First-principles data

ScCoAgZn in Imm2 | HSE12s | conventional cell volume (Z = 2) 133.8 Å³
Al4N2AsSb in Pmm2 | DFT-PBEsol (remark: doubtful: the k-mesh, or the interpolation on it, may be too coarse) | unit cell volume (8 atoms) 131.2 Å³
PbSnAs2 in R3m | PBE+D3(BJ) | volume of the unit cell (hexagonal axes) 405.0 Å³ | number of atoms in the cell 12 | volume per atom 33.75 Å³
GdScO3 in Pnma | DFT (r2SCAN) | unit cell volume (20 atoms) 250.2 Å³ | volume per atom 12.51 Å³
Nb3Ru4Al in Cmmm | SevenNet-0 (machine-learned potential) (remark: doubtful: it relaxed to a cell whose proportions differ from the given one's by over 8%) | unit cell volume 246.1 Å³ | number of formula units Z 2
Sr2ZrSnO6 in P4/mmm | DFT (LDA) | unit cell volume (Z = 1) 134.3 Å³
SnPbSeTe in C2 | SCAN+rVV10 | volume of the conventional unit cell (16 atoms) 496.6 Å³
GaIn3AlN5 in Imm2 | hybrid DFT (HSE06) | unit cell volume 269.4 Å³ | number of formula units Z 2
1T-tantalum disulfide in P-3m1 | LDA+SOC | unit cell volume 53.71 Å³ | number of formula units Z 1
Cs2BaEuI6 in R3 | DFT-PBE | unit cell volume (hexagonal axes, Z = 3) 1664 Å³ | volume per atom 55.46 Å³
NbCr3C4 in Pm-3m | DFT-PBEsol | volume of the unit cell (Z = 1) 73.24 Å³
LaLuAl2O6 in P21/m | DFT (r2SCAN) | conventional cell volume 210.0 Å³ | number of formula units Z 2
MgCu2In in Fm-3m | DFT (LDA) | unit cell volume (16 atoms) 235.6 Å³ | volume per atom 14.73 Å³
CdAg3 in Pm-3m | DFT (r2SCAN) | unit-cell volume 71.92 Å³ | number of formula units Z 1
Mg3Y4Co2 in P2/m | DFT-PBEsol | unit-cell volume (Z = 1) 207.3 Å³
Ca2SiGe3O10 in P-1 | DFT-PBEsol | volume of the conventional unit cell 175.2 Å³ | number of formula units Z 1